Computed values

According to DFT-r2SCAN, IrAgF5 [C2/c, No. 15] has an energy above hull of 0.0 meV/atom, a cohesive energy of 3.61 eV/atom, a density of 5.97 g/cm³ and a formation energy with spin-orbit coupling of -1.579 eV/atom.
At the r²SCAN+rVV10 level, BiCeOS2 [P4/nmm, No. 129] (T/K = 300) shows a frequency below which heat is carried in 100 nm grains (50%) of 94 cm-1 and a frequency below which heat is carried in 100 nm grains (90%) of 342 cm-1.
According to r²SCAN+rVV10, BAsO3 [P-1] has a nearest neighbours (B–O) of 1.37 Å and a nearest neighbours (As–O) of 1.79 Å.
According to DFT-r2SCAN, Lu2Se3 [C2/m] has a volume of 27.0 Å³/atom.
According to DFT-r2SCAN, AgBO2 [I-42d, No. 122] (remark: signs depend on the cell's orientation) has a piezoelectric strain coefficient (d14) of -1.3 pC/N and a piezoelectric strain coefficient (d36) of 1.8 pC/N.
At the Boltzmann equation in PET-MAD, on a structure that the potential relaxed and DFT didn't level, SnCdP2 [P-4m2, No. 115] (temperature: 300) shows a share of the lattice thermal conductivity that is tunnelling between modes at 300 K by the Boltzmann equation in a learned potential of 0.12 %, a share of the heat-carrying phonons' scattering that is by four-phonon collisions at 300 K by the Boltzmann equation in a learned potential of 18.7 %, a free path beyond which half of the heat is carried at 300 K by the Boltzmann equation in a learned potential of 222.6 nm, a lattice thermal conductivity along a at 300 K by the Boltzmann equation in a learned potential of 21.32 W/(m K), a lattice thermal conductivity along b at 300 K by the Boltzmann equation in a learned potential of 21.32 W/(m K) and a lattice thermal conductivity along c at 300 K by the Boltzmann equation in a learned potential of 20.19 W/(m K). When SnCdP2 (chalcopyrite, I-42d) is measured, the thermal conductivity is 14 W/(m K) (300 K).
At the DFT-r2SCAN level, Zr3Y2Si4 [P21/c, No. 14] shows a nearest neighbours (Si–Si) of 2.50 Å, a nearest neighbours (Zr–Si) of 2.71 Å and a nearest neighbours (Y–Si) of 2.91 Å.
According to DFT-r2SCAN, Ag2HgSiO4 [Fmm2] has a formation energy of -1.22 eV/atom.
According to DFT-r2SCAN, Ti2NdLiO6 [Pmc21, No. 26] (T/K = 600) has a frequency below which heat is carried in 100 nm grains (50%) of 74 cm-1 and a frequency below which heat is carried in 100 nm grains (90%) of 369 cm-1.
At the DFT-r2SCAN level, SnNi2La [Pnma, No. 62] shows a nearest neighbours (Ni–Ni) of 2.46 Å, a nearest neighbours (Ni–Sn) of 2.55 Å and a nearest neighbours (La–Ni) of 2.90 Å.
According to DFT-r2SCAN, Na3H2F [C2/c, No. 15] has a hole mass (at 8° from [10−1]) of 1.3 m_e, a hole mass (along b) of 2.1 m_e and a hole mass (at 9° from [101]) of 5.3 m_e.
According to DFT-r2SCAN, KSiBO4 [P31c, No. 159] has an electrons per atom (filled shells, O 2p) of 5.1 and a band centre from the valence band top (filled shells, O 2p) of -3.04 eV.
According to DFT-r2SCAN, ThCr2Si2-type Pd2LaAs2 has a formation energy of -0.99 eV/atom.
At the r²SCAN with HSE06 band edges level, a Sn contact to SiGe(110) shows an electron barrier of 0.797 eV and a hole barrier of 0.238 eV.
According to r²SCAN+U, ScFeBa2O5 [P21/m, No. 11] has a rms displacement along one axis at 0 K (Ba) of 0.037 Å, a rms displacement along one axis at 0 K (Fe) of 0.038 Å, a rms displacement along one axis at 0 K (Sc) of 0.041 Å and a rms displacement along one axis at 0 K (O) of 0.063 Å.
At the DFT-PBEsol level, ZnNb2C [P63/mmc, No. 194] ((10-10)-plane biaxial strain: +2%, cell clamped out of plane) (remark: without LO-TO splitting) shows a highest zone-center phonon frequency of 658 cm-1.